Computed values

r2SCAN and r2SCAN+rVV10 predicts that Cu1 Te2 Y1 (P3m1) has a highest linear electro-optical (Pockels) coefficient of 3.47 pm/V, a maximum electro-optic figure of merit n³r of 123 pm/V and a max. EO figure of merit n³r/εr (εr parallel to the field) of 7.13 pm/V.
r²SCAN predicts that orthorhombic BaNb2O6 (C222_1) has a highest linear electro-optical (Pockels) coefficient of 12.3 pm/V, a maximum electro-optic figure of merit n³r of 137 pm/V and a max. EO figure of merit n³r/εr (εr parallel to the field) of 2.21 pm/V.
r²SCAN predicts that hexagonal LiZnSb (P6_3mc) has a highest linear electro-optical (Pockels) coefficient of 6.81 pm/V, a maximum electro-optic figure of merit n³r of 405 pm/V and a max. EO figure of merit n³r/εr (εr parallel to the field) of 13.4 pm/V.
r²SCAN predicts that Nb2 O15 P4 (P2_1) has a highest linear electro-optical (Pockels) coefficient of 0.71 pm/V, a maximum electro-optic figure of merit n³r of 3.40 pm/V and a max. EO figure of merit n³r/εr (εr parallel to the field) of 0.49 pm/V.
r2SCAN and r2SCAN+rVV10 predicts that LiAsF6·3H2O (P6_3mc) has a highest linear electro-optical (Pockels) coefficient of 1.01 pm/V, a maximum electro-optic figure of merit n³r of 2.79 pm/V and a max. EO figure of merit n³r/εr (εr parallel to the field) of 0.43 pm/V.
r²SCAN gives Al1 N3 Si1 Sr1 (P2_1) a highest linear electro-optical (Pockels) coefficient of 1.57 pm/V, a maximum electro-optic figure of merit n³r of 15.2 pm/V and a max. EO figure of merit n³r/εr (εr parallel to the field) of 1.37 pm/V.
r²SCAN gives In1 Nb3 O24 P6 (R3) a highest linear electro-optical (Pockels) coefficient of 2.33 pm/V, a maximum electro-optic figure of merit n³r of 13.2 pm/V and a max. EO figure of merit n³r/εr (εr parallel to the field) of 1.24 pm/V.
r²SCAN gives Ge1 O8 W1 Y2 (I-4) a highest linear electro-optical (Pockels) coefficient of 3.88 pm/V, a maximum electro-optic figure of merit n³r of 33.2 pm/V and a max. EO figure of merit n³r/εr (εr parallel to the field) of 2.09 pm/V.